Crystal; Symmetry; System; Functional; Remark; Result; measured
Ba4Zr3O10; I4/mmm; pressurized to 12 GPa; r2SCAN meta-GGA; doubtful; hole mass (harmonic mean over directions) 1.905 m_e; -
Zr2ZnGa2; C2/m; -; r2SCAN meta-GGA; -; "interband ε2 (3 eV) 14; interband ε2 (5 eV) 11"; -
Fr2AgAsBr6; Fm-3m; -; HSE06 hybrid DFT; -; theoretical band gap 1.42 eV; -
arsenopyrite-type FeAsSe; -; -; r²SCAN+rVV10; -; theoretical band gap 0.58 eV; band gap = 0.6 eV (arsenopyrite type, ceramic, thermal gap, from resistivity at 600-900 K, resistivity vs temperature)
MnPtNi2; C2/m; -; DFT (PBEsol); -; "density of states within about 0.4 eV of the Fermi level 1.053 states/eV per atom; spin polarisation near the Fermi level 19.97 %; largest spin moment on one atom 3.300 μB"; -
LaIrAuGa2; P4/nmm; -; r2SCAN meta-GGA; -; states at the Fermi level 0.64 per eV per atom; -
BaSn2IF5; Pmma; holes; r²SCAN + SOC; -; "Seebeck coefficient at 900 K (doping 1e+18 per cm³) 642 μV/K; Seebeck coefficient at 900 K (doping 1e+19 per cm³) 444 μV/K; Seebeck coefficient at 900 K (doping 1e+20 per cm³) 248 μV/K; Seebeck coefficient at 900 K (doping 1e+21 per cm³) 90 μV/K"; -
P63/mmc BN(0001) on F-43m GaP(110); -; -; r²SCAN+rVV10; -; "work of separation 0.26 J/m²; shortest distance across 3.40 Å; interface dipole -0.24 eV"; -
Cs2Ni(NO3)4(001) slab; P-1; outermost layer O, subsurface O and CsN; r²SCAN+U; -; outer atoms move out from slab middle (O) -0.03 Å; -
CsDyZnSe3; Cmcm; -; r²SCAN and r²SCAN+rVV10; -; highest polar longitudinal frequency 245 cm-1; -
CdSiAsP; I2_12_12_1; (1+1) SL; r2SCAN meta-GGA; -; volume 22.5 Å³/atom; -
RbYO2; R-3m; Y self-interstitial (Y(i)); r²SCAN with HSE06 band edges; further charges may be stable; "zero phonon line (hole capture at charge +1) 3.61 eV; relaxation energy (hole capture at charge +1) 0.66 eV; mean phonon energy (hole capture at charge +1) 53 meV; classical barrier to nonradiative capture (hole capture at charge +1) 3.31 eV; emission peak if radiative (hole capture at charge +1) 2.95 eV; emission width at 300 K (hole capture at charge +1) 0.50 eV"; -
CoNi2Ga3; P4/mmm; pressurized to 2 GPa; SevenNet-0 (machine-learned potential); -; lowest optical phonon at the zone centre (negative if imaginary) 97.19 cm⁻¹; -
Y6C2NSe3; C2/m; -; r2SCAN meta-GGA; -; "electrons per atom (filled shells, Y 4d) 1.7; band centre from the Fermi level (filled shells, Y 4d) -3.19 eV; electrons per atom (filled shells, C 2p) 3.4; band centre from the Fermi level (filled shells, C 2p) -2.07 eV; electrons per atom (filled shells, N 2p) 4.2; band centre from the Fermi level (filled shells, N 2p) -3.40 eV"; -
TeSeF; P-1; at 300 K; r²SCAN+rVV10; -; "cubic forces at classical thermal displacements percent of harmonic 20; four phonon percent of heat carrying phonons scattering 15; tunnelling percent of conductivity 5"; -
TiCr2Te5S; Cm; -; HSE06 hybrid DFT; -; net magnetic moment 0.60 μB/atom; -
magnesium thioindate; I-42m; -; r2SCAN meta-GGA; -; mean electron effective mass 0.23 m_e; -
Pd2GeAs; Pmn2_1; -; r2SCAN meta-GGA; -; bulk modulus 127 GPa; -
C11H11N3O6S; Cc; -; r²SCAN+rVV10; -; "field gradient Vzz (S) -1.94 ×10²¹ V/m²; field gradient's asymmetry (S) 0.57; quadrupole coupling size (S) 3.25 MHz; highest NQR line (S) 1.71 MHz"; -
CuAlGeS4; I-4; N replacing S (NS); HSE06 hybrid DFT; -; "transition level above valence band (0/-1) 1.08 eV; transition level below conduction band (0/-1) 1.89 eV"; -
brannerite cadmium metavanadate; -; -; r2SCAN meta-GGA; -; "vibrational free energy (50 K) 72 meV/atom; vibrational free energy (100 K) 70 meV/atom; vibrational free energy (200 K) 61 meV/atom; vibrational free energy (298 K) 45 meV/atom; vibrational free energy (600 K) -40 meV/atom; vibrational free energy (1000 K) -207 meV/atom"; -
Pt2InGe; Pmmn; -; r2SCAN meta-GGA; -; "plasma frequency 6.45 eV; rms Fermi velocity 9.37 ×10⁵ m/s; resistivity times mean free path 11.5 ×10⁻¹⁶ Ω m²; lowest plasma frequency 5.29 eV; highest plasma frequency 7.49 eV; resistivity times mean free path along best axis 8.23 ×10⁻¹⁶ Ω m²"; -
Y2NS; R3m; -; r2SCAN meta-GGA; -; "wavelength (dip in reflectance) 440 nm; reflectance (dip in reflectance) 16 %"; -
InGeSe; R-3m; -; G0W0@HSE06 with spin-orbit coupling; -; "inversion energy by G0W0 (negative if inverted) 1.00 eV; margin of the class by G0W0 1.00 eV; lasting inversion energy by G0W0 1.00 eV"; -
ordered Ga0.25Al0.75P0.5Sb0.5; P-4m2; uniaxial strain ∥ [001]: +2%, transverse dimensions constant; DSH; -; theoretical smallest direct gap 1.616 eV; -
ordered Mg0.5Hg0.5S; Pmc2_1; -; r2SCAN meta-GGA; signs depend on the cell's orientation; "second-harmonic coefficient (d33) -18.9 pm/V; second-harmonic coefficient (d32) 9.67 pm/V; second-harmonic coefficient (d31) 9.15 pm/V"; -
SrSi7N10; Pc; N monovacancy (VN), position 2a, x/a = 0.63, y/b = 0.13, z/c = 0.3; r²SCAN with HSE06 band edges; further charges may be stable; emission width at 300 K (hole capture at charge 0) 0.70 eV; -
YCo2GeB; I4mm; -; r2SCAN meta-GGA; -; "permittivity at 633 nm (ε1) 0.98; permittivity at 633 nm (ε2) 15"; -
BiScIrO6; P-31c; -; r²SCAN + SOC; -; "magnetic anisotropy constant 3.92 MJ/m³; magnetic anisotropy energy 2.9 meV per magnetic atom"; -
Sr2Pt3Ga5; Ibam; -; r2SCAN meta-GGA; -; "field gradient Vzz (Sr) 1.39 ×10²¹ V/m²; field gradient's asymmetry (Sr) 0.03; quadrupole coupling size (Sr) 10.3 MHz; highest NQR line (Sr) 1.71 MHz"; -
Ti4C3; R3m; -; BEEF-vdW; -; theoretical band gap 0.00 eV; -
ScHf2B6; P6/mmm; -; r2SCAN meta-GGA; metallic, and in good metals electrons carry most of the heat; "electronic thermal conductivity by Wiedemann Franz at 300 K 120 W/(m K); bulk over shear modulus 0.97; longitudinal sound speed 8.04 km/s; transverse sound speed 5.29 km/s; mean sound speed 5.80 km/s; Debye temperature 804 K; minimum lattice thermal conductivity 2.2 W/(m K)"; -